Calculations on PtAuAl4 in P4/mmm with LAK yield a cell volume V of 107.4 Å³, a number of atoms in the cell of 6 and a volume per atom of 17.90 Å³.

With r2SCAN meta-GGA, we obtain for NbWGe$_4$ in P4/mmm a cell volume V of 93.65 Å³, a number of atoms in the cell of 6 and a volume per atom of 15.61 Å³.

With PET-OMat-S+D3(BJ) (machine-learned potential), we obtain for Na$_3$PS$_4$ in I$\bar{4}$3m a cell volume V (Z = 2) of 322.3 Å³.

Calculations on CoAlSn in Pnma with r2SCAN meta-GGA yield a cell volume V (12 atoms) of 197.1 Å³.

With DFT (PBEsol), we obtain for ordered W$_{0.5}$Mo$_{0.5}$O$_3$ in Amm2 a cell volume V of 223.8 Å³ and a number of atoms in the cell of 16.

Calculations on Cu$_2$ZnSiSe$_2$S$_2$ in P1 with r2SCAN meta-GGA yield a cell volume V of 155.7 Å³ and a number of atoms in the cell of 8.

With r2SCAN+SOC, we obtain for Ta6AgAu3 in Amm2 a cell volume V of 349.5 Å³ and a number of formula units Z of 2.

With rVV10, we obtain for PtGe3S4Se2Te2 in P1 a cell volume V of 277.1 Å³, a number of atoms in the cell of 12 and a volume per atom of 23.09 Å³.

With CHGNet 0.3.0 (machine-learned potential), we obtain for Cu$_2$NiO$_2$ in P$\bar{3}$m1 (remark: doubtful: it relaxed to a cell whose proportions differ from the given one's by over 8%) a cell volume V of 51.18 Å³ and a number of formula units Z of 1.

Calculations on Cs3AcSb2O8 in P-3m1 with r2SCAN meta-GGA yield a cell volume V (14 atoms) of 311.1 Å³ and a volume per atom of 22.22 Å³.

Calculations on CaZn2Cu4 in I4/mmm with DFT-LDA yield a cell volume V of 193.1 Å³ and a number of formula units Z of 2.

Calculations on ScPtSi$_2$ in Pnma with r2SCAN meta-GGA yield a cell volume V (16 atoms) of 271.5 Å³ and a volume per atom of 16.97 Å³.

Calculations on W2Mo3 in I4/mmm with r2SCAN meta-GGA yield a cell volume V of 157.4 Å³ and a number of atoms in the cell of 10.

Calculations on rock-salt GeS in Fm$\bar{3}$m with PET-OMAD-S (machine-learned potential) yield a cell volume V (8 atoms) of 152.3 Å³ and a volume per atom of 19.04 Å³.

Calculations on LiAu$_2$Sn in Fm$\bar{3}$m with DFT (PBEsol) yield a cell volume V (Z = 4) of 282.7 Å³ and a volume per atom of 17.67 Å³.

Calculations on Hf$_2$AlRu$_3$ in P$\bar{3}$m1 with PET-OMAD-S (machine-learned potential) yield a cell volume V (6 atoms) of 92.23 Å³.

Calculations on Sn3AsO4F3 in R3 with DFT-LDA yield a cell volume V (hexagonal axes, Z = 3) of 516.5 Å³.

With DFT (PBEsol), we obtain for MnNiAs in Pmm2 a cell volume V (6 atoms) of 75.77 Å³.

Calculations on ordered NaIn$_{0.5}$Al$_{0.5}$Sn$_2$ in Cc with r2SCAN+rVV10 yield a cell volume V of 912.0 Å³ and a number of atoms in the cell of 32.

With SevenNet-l3i5 (machine-learned potential), we obtain for YbAu2In in Fm-3m a cell volume V of 344.8 Å³ and a number of atoms in the cell of 16.

Calculations on KMnCl4 in R-3 with DFT (PBE) yield a cell volume V (hexagonal axes) of 1552 Å³, a number of atoms in the cell of 54 and a volume per atom of 28.74 Å³.

With DFT (PBEsol), we obtain for LiH2OCl in Cmcm a cell volume V of 428.9 Å³ and a number of atoms in the cell of 40.

With r2SCAN meta-GGA, we obtain for Rb3Tm(BO3)2 in P-3m1 a cell volume V of 188.5 Å³ and a number of formula units Z of 1.

Calculations on Zr$_3$IrPd$_2$ in Cmmm with r2SCAN meta-GGA yield a cell volume V of 220.6 Å³ and a number of formula units Z of 2.

Calculations on GaMgScSe4 in P222, no. 16 with SevenNet-0 (machine-learned potential) yield a cell volume V (Z = 1) of 196.5 Å³.

With DFT (PBEsol), we obtain for Be2Hg4TeSe5 in Cm a cell volume V of 597.4 Å³ and a number of formula units Z of 2.

With PET-OMAD-S (machine-learned potential), we obtain for MgCdZn$_2$TeSe$_3$ in Cm a cell volume V of 417.5 Å³, a number of formula units Z of 2 and a volume per atom of 26.09 Å³.

Calculations on YZr$_2$TaO$_8$ in I$\bar{4}$2m with r2SCAN meta-GGA yield a cell volume V of 283.0 Å³ and a number of atoms in the cell of 24.

Calculations on Ni$_2$In$_3$ in P$\bar{3}$m1 with MS2 yield a cell volume V of 86.29 Å³ and a number of formula units Z of 1.

Calculations on Pd$_2$Bi in Cmc2$_1$ with HSE06 hybrid DFT yield a cell volume V (24 atoms) of 450.7 Å³.

Calculations on NaCdIrH$_6$ in F$\bar{4}$3m with DFT-LDA yield a cell volume V of 317.6 Å³ and a number of atoms in the cell of 36.

With r2SCAN meta-GGA, we obtain for Mn$_2$IrN in P$\bar{6}$m2 a cell volume V (4 atoms) of 40.16 Å³.